DFT results

compound & symmetry & theory & unit cell volume (24 atoms) [Å³] \\
\hline
orthorhombic ThAgCsS$_{3}$ & Cmcm, orthorhombic & r2SCAN+rVV10 & 680.4 \\